Pb3Si2C3 (Pm) / DFT (PBEsol) / volume of the conventional unit cell (Z = 1): 167.5 Å³